Calculated properties

PET-OMat-S (machine-learned potential) run on TiTa2W2Cr (space group C2/m) finished: cell volume = 197.0 Å³, number of formula units Z = 2, volume per atom = 16.41 Å³
r2SCAN+U run on ScAl₃Mo₄O₁₂ (space group R-3, No. 148) finished: unit cell volume (hexagonal axes, Z = 6) = 1270 Å³
r2SCAN+rVV10 run on LiBaBr₃ (space group Cmcm, No. 63) finished: cell volume = 568.2 Å³, number of atoms in the cell = 20
mBEEF run on thortveitite-type Ca₂As₂O₇ (space group C2/m, No. 12) finished: conventional cell volume = 327.5 Å³, number of formula units Z = 2
DFT-r2SCAN run on MnPt₂Sn₄ (space group R-3m, No. 166) finished: volume of the conventional unit cell (hexagonal axes) = 454.0 Å³, number of formula units Z = 3
DFT-r2SCAN run on Y7In3N2 (space group Cmmm) finished: conventional cell volume (Z = 2) = 557.0 Å³
DFT-r2SCAN run on Pb₂RuBiO₆ (space group Fm-3m, No. 225) finished: unit cell volume = 592.5 Å³, number of atoms in the cell = 40
DFT-PBEsol run on TaO2 (space group P21/c) finished: unit cell volume (12 atoms) = 138.2 Å³
PET-OMat-S (machine-learned potential) run on TiGe (space group F-43m, No. 216) finished: unit-cell volume = 199.9 Å³, number of formula units Z = 4, volume per atom = 24.99 Å³
PET-MAD-S 1.6 (machine-learned potential) run on Mo4AlGeC2 (space group P-6m2) finished: unit-cell volume (Z = 1) = 107.0 Å³
DFT-r2SCAN run on RbSc(SeO₄)₂ (space group P-3, No. 147) finished: cell volume (Z = 1) = 198.0 Å³
DFT-PBEsol run on Cd₂SnSe₂S₂ (space group Fmm2, No. 42) finished: unit cell volume = 760.5 Å³, number of atoms in the cell = 28, volume per atom = 27.16 Å³
SevenNet-l3i5 (machine-learned potential) run on TiMn2Fe5 (space group I4/mmm) finished: conventional cell volume = 184.5 Å³, number of formula units Z = 2, volume per atom = 11.53 Å³
r2SCAN+rVV10 run on alpha-Sr finished: volume of the unit cell (4 atoms) = 224.8 Å³, volume per atom = 56.20 Å³
r2SCAN+rVV10 run on AgCd₂GaSe₄ (space group Cm, No. 8) finished: unit-cell volume = 423.2 Å³, number of atoms in the cell = 16
AM05 run on ZrGeO₄ (space group Cmmm, No. 65) finished: conventional cell volume = 133.1 Å³, number of atoms in the cell = 12
PBE+D3 run on Sn₂S₂SeTe (space group P3m1, No. 156) finished: unit cell volume = 157.9 Å³, number of formula units Z = 1
PBE+D4 run on In₂AsSb (space group P3m1, No. 156) finished: cell volume V = 128.1 Å³, number of formula units Z = 1, volume per atom = 32.03 Å³
DFT-r2SCAN run on Cu₆Al₂B (space group Fm-3m, No. 225) finished: unit cell volume = 426.7 Å³, number of formula units Z = 4, volume per atom = 11.85 Å³
r2SCAN+rVV10 run on Li2PbZnO4 (space group P2/m) finished: unit cell volume = 83.44 Å³, number of atoms in the cell = 8
HSEsol run on MgTe (space group P42/mnm) finished: volume of the unit cell = 276.2 Å³, number of formula units Z = 4
DFT-r2SCAN run on Mg₈Ti₄O₇N₅ (space group C2/m, No. 12) finished: unit cell volume = 453.1 Å³, number of formula units Z = 2
HSE03 run on TaHfInC (space group P-6m2) finished: conventional cell volume = 131.1 Å³, number of atoms in the cell = 8, volume per atom = 16.38 Å³
DFT-PBEsol run on MnPtAgPb (space group F-43m, No. 216) finished: cell volume = 283.8 Å³, number of atoms in the cell = 16
DFT-r2SCAN run on Cs₂GeBrCl₃ (space group Aem2, No. 39) finished: cell volume (28 atoms) = 1032 Å³
r2SCAN+rVV10 run on Na₂BSO₄F₃ (space group P-1, No. 2) finished: unit cell volume = 250.4 Å³, number of atoms in the cell = 22
MACE-MPA-0 (machine-learned potential) run on Nb₅N₆ (space group P6₃/mcm, No. 193) finished: unit cell volume = 248.7 Å³, number of atoms in the cell = 22
DFT-r2SCAN run on IrAsTe (space group Pca21) finished: unit cell volume = 239.4 Å³, number of formula units Z = 4
r2SCAN+rVV10 run on SmBi₃ (space group Pm-3m, No. 221) finished: cell volume V = 120.0 Å³, number of formula units Z = 1
rVV10 run on Mn3VSe8 (space group P-3m1) finished: unit-cell volume = 254.4 Å³, number of atoms in the cell = 12, volume per atom = 21.20 Å³
optB88-vdW run on Ga₂AlN₃ (space group Immm, No. 71) finished: conventional cell volume = 113.0 Å³, number of formula units Z = 2, volume per atom = 9.419 Å³
r2SCAN+rVV10 run on Ba₂Sn₃Sb₆ (space group Pnma, No. 62) finished: unit cell volume (44 atoms) = 1480 Å³